MgPd5P in P4/mmm by DFT (r2SCAN) -> unscreened plasma energy of free electrons 4.21 eV, least unscreened plasma energy over polarisations 3.94 eV, lowest plasmon 17.25 eV, plasmonic quality −ε1/ε2 at 633 nm 0.18, sunlight absorbed by an opaque piece 40 %, daylight through a 10 nm film 20 %
MoRh6In intermetallic in P4/mmm by DFT (r2SCAN) -> unscreened plasma energy of free electrons 4.73 eV, least unscreened plasma energy over polarisations 3.71 eV, lowest plasmon 21.48 eV, plasmonic quality −ε1/ε2 at 633 nm 0.04, sunlight absorbed by an opaque piece 29 %, daylight through a 10 nm film 7 %
Y2MoRu3 intermetallic in R-3m by DFT (r2SCAN) -> unscreened plasma energy of free electrons 4.70 eV, least unscreened plasma energy over polarisations 4.35 eV, lowest plasmon 10.84 eV, plasmonic quality −ε1/ε2 at 633 nm 0.01, sunlight absorbed by an opaque piece 36 %, daylight through a 10 nm film 13 %
CoIrZnAl in F-43m by DFT (r2SCAN) -> unscreened plasma energy of free electrons 5.08 eV, lowest plasmon 20.31 eV, plasmonic quality −ε1/ε2 at 633 nm 0.32, sunlight absorbed by an opaque piece 38 %, daylight through a 10 nm film 24 %, mean interband ε2 from 800 to 2500 nm 30
NbVW4 intermetallic in P4/mmm by DFT (r2SCAN) -> unscreened plasma energy of free electrons 6.62 eV, least unscreened plasma energy over polarisations 5.97 eV, lowest plasmon 15.28 eV, plasmonic quality −ε1/ε2 at 633 nm 0.05, sunlight absorbed by an opaque piece 36 %, daylight through a 10 nm film 19 %
Sr3In2Sn2 intermetallic in C2/m by DFT (r2SCAN) -> unscreened plasma energy of free electrons 2.69 eV, least unscreened plasma energy over polarisations 1.86 eV, lowest plasmon 10.95 eV, sunlight absorbed by an opaque piece 54 %, daylight through a 10 nm film 28 %, width of hyperbolic range 0.17 eV
LaAgIn6 intermetallic in P4/mmm by DFT (r2SCAN) -> unscreened plasma energy of free electrons 4.10 eV, least unscreened plasma energy over polarisations 3.19 eV, lowest plasmon 11.18 eV, plasmonic quality −ε1/ε2 at 633 nm 0.16, sunlight absorbed by an opaque piece 33 %, daylight through a 10 nm film 14 %
Ba2Pd6SbTe in C2/m by DFT (r2SCAN) -> unscreened plasma energy of free electrons 2.70 eV, least unscreened plasma energy over polarisations 2.46 eV, lowest plasmon 21.24 eV, sunlight absorbed by an opaque piece 52 %, daylight through a 10 nm film 31 %, width of hyperbolic range 0.00 eV
Ba2Zn4InGa3 intermetallic in P-4m2 by DFT (r2SCAN) -> unscreened plasma energy of free electrons 5.28 eV, least unscreened plasma energy over polarisations 4.62 eV, lowest plasmon 11.10 eV, plasmonic quality −ε1/ε2 at 633 nm 0.02, sunlight absorbed by an opaque piece 39 %, daylight through a 10 nm film 26 %
La4PdAl12 intermetallic in Im-3m by DFT (r2SCAN) -> unscreened plasma energy of free electrons 2.99 eV, lowest plasmon 14.01 eV, plasmonic quality −ε1/ε2 at 633 nm 0.06, sunlight absorbed by an opaque piece 37 %, daylight through a 10 nm film 15 %, mean interband ε2 from 800 to 2500 nm 44
LaCuAgZn3 in P-6m2 by DFT (r2SCAN) -> unscreened plasma energy of free electrons 5.10 eV, least unscreened plasma energy over polarisations 4.94 eV, lowest plasmon 12.01 eV, plasmonic quality −ε1/ε2 at 633 nm 0.38, sunlight absorbed by an opaque piece 34 %, daylight through a 10 nm film 27 %
LT-TbTiGe by DFT (r2SCAN) -> unscreened plasma energy of free electrons 2.79 eV, least unscreened plasma energy over polarisations 1.78 eV, lowest plasmon 15.60 eV, sunlight absorbed by an opaque piece 53 %, daylight through a 10 nm film 26 %, width of hyperbolic range 0.00 eV
YZrIr intermetallic in P-62m by DFT (r2SCAN) -> unscreened plasma energy of free electrons 2.91 eV, least unscreened plasma energy over polarisations 2.59 eV, lowest plasmon 13.14 eV, sunlight absorbed by an opaque piece 48 %, daylight through a 10 nm film 32 %, width of hyperbolic range 0.00 eV
zirconium aluminum germanide (Zr2AlGe) in P21/m by DFT (r2SCAN) -> unscreened plasma energy of free electrons 3.59 eV, least unscreened plasma energy over polarisations 2.60 eV, lowest plasmon 16.82 eV, sunlight absorbed by an opaque piece 49 %, daylight through a 10 nm film 26 %, width of hyperbolic range 0.00 eV
Rh2TaSn in I4/mmm by DFT (r2SCAN) -> unscreened plasma energy of free electrons 3.71 eV, lowest plasmon 15.75 eV, sunlight absorbed by an opaque piece 48 %, daylight through a 10 nm film 21 %, width of hyperbolic range 0.00 eV, mean interband ε2 from 800 to 2500 nm 26
ScRuSn intermetallic in P4/nmm by DFT (r2SCAN) -> unscreened plasma energy of free electrons 3.56 eV, least unscreened plasma energy over polarisations 2.66 eV, lowest plasmon 13.94 eV, sunlight absorbed by an opaque piece 52 %, daylight through a 10 nm film 31 %, width of hyperbolic range 0.00 eV